{"compound": "KSbO3-type La3Ir3O11", "method": "DFT (r2SCAN)", "O 2p PDOS per atom integrated over occupied states": 4.8, "normalized first moment of the occupied O 2p projected density of states about EF [eV]": -4.07}
{"compound": "Hf2NiAsP", "space_group": "P63/mmc", "method": "DFT (r2SCAN)", "net magnetization [Bohr magnetons per atom]": 0.00}